Simulation summary

Within r2SCAN meta-GGA, VNb₂C₂ [Immm] is found to have a lowest zone-center optical phonon frequency (negative if imaginary) of 193.0 cm^-1.
Within r2SCAN meta-GGA, YScSi2 [Amm2] is found to have a lowest zone-center optical phonon frequency (negative if imaginary) of 173.6 cm^-1.
AgCuIn₂S₄ [I4̄] (at 4 GPa) was studied in GGA-PBEsol, where its lowest zone-center optical phonon frequency (negative if imaginary) equals 39.54 cm^-1.
PdB [P3̄m1] was studied in PET-OMAD-S (machine-learned potential), where its lowest zone-center optical phonon frequency (negative if imaginary) equals 109.5 cm^-1.
EuAg₂GaGe [I4mm] was studied in MACE-MPA-0 (machine-learned potential), where its lowest zone-center optical phonon frequency (negative if imaginary) equals 59.21 cm^-1.
Within PET-MAD-S 1.6 (machine-learned potential), In₃P₂Sb [Imm2] is found to have a lowest zone-center optical phonon frequency (negative if imaginary) of 52.04 cm^-1, a lattice thermal conductivity at 300 K, averaged over x, y and z of 16.27 W/(m·K) and an average lattice thermal conductivity of the isotopically pure crystal at 300 K of 16.39 W/(m·K).
Within GGA-PBEsol, KLi₆BiO₆ [R3̄m] is found to have a lowest zone-center optical phonon frequency (negative if imaginary) of 78.78 cm^-1, a lattice thermal conductivity at 300 K, averaged over x, y and z of 6.064 W/(m·K), a basal-plane (⊥ c) lattice thermal conductivity at T = 300 K of 6.153 W/(m·K), a κ_L,c(300 K) of 5.888 W/(m·K) and an average lattice thermal conductivity of the isotopically pure crystal at 300 K of 6.137 W/(m·K).
Mg₄RhPd₂Au [R3̄m] (-2% uniaxial strain along [0001]) was studied in GGA-PBEsol, where its lowest zone-center optical phonon frequency (negative if imaginary) equals 77.45 cm^-1.